Computed values

Formula	Symmetry	Case	Theory	Result
NiBi$_{3}$	Pnma	-	r2SCAN+rVV10	Ni RMS displacement per axis at 0 K 0.047 Å; Bi RMS displacement per axis at 0 K 0.041 Å
Bi$_{2}$Sn$_{2}$S$_{5}$	P$\bar{3}$m1	-	G0W0 from r2SCAN	bandgap calculated with G0W0 0.82 eV
Fe$_{3}$Al$_{2}$Ge	P6$_{3}$/mmc	-	r2SCAN	color coordinate L* 77; CIELAB a* -2; CIE 1976 b* coordinate -1; chroma C* 2
Ag$_{3}$VCl$_{2}$F$_{6}$	C2/m	-	r2SCAN shifted to the HSE06 gap	refractive index in the long-wavelength limit 2.26; ion-clamped dielectric constant 5.10; birefringence Δn at long wavelengths 0.425; Δn at 589 nm 0.666; photon energy hν at the 1 per micron onset of direct absorption 1.33 eV
ZrIrGe$_{2}$	Immm	193Ir Mössbauer spectroscopy	r2SCAN	Ir isomer shift relative to Ir metal 0.17 mm/s
Mo$_{8}$Cr	I4/mmm	+1% biaxial strain in the (001) plane	r2SCAN+rVV10	calculated energy gap 0.00 eV
CdZn5SSe5	Cm	+1.2% shear strain between [001] and [010]	PBEsol	calculated energy gap 1.15 eV
TlRa$_{2}$Cu$_{2}$CmO$_{7}$	Pmm2	-	r2SCAN shifted to the HSE06 gap	refractive index in the long-wavelength limit 2.33; ion-clamped dielectric constant 5.43; RI at 589 nm 2.58; birefringence Δn at long wavelengths 0.269; Δn at 589 nm 0.494; photon energy hν at the 1 per micron onset of direct absorption 2.23 eV
Y2MgHfO6	P21/c	-	r2SCAN	electron effective mass for density of states calculations 1.2 m_e; N$_{c}$ at 300 K 3.5e+19 cm^-3; energy separation between the two lowest conduction bands 0.27 eV; m$_{h}$* 2.2 m_e; valence band DOS mass 3.0 m_e; effective density of states at the valence band edge at 300 K 1.3e+20 cm^-3
Ca$_{2}$Sn$_{2}$Se$_{5}$	Cmc2$_{1}$	-	r2SCAN+rVV10	mean Bader charge on calcium atoms 1.53 e; mean Bader charge on tin atoms 1.05 e; mean Bader charge on selenium atoms -1.03 e
WFePt$_{4}$	P4/mmm	-	r2SCAN+SOC	m$_{L}$(Fe) with spins along the c direction 0.050 μ_B
V2O2F3	Cc	-	r2SCAN+U	heat of formation -2.85 eV per atom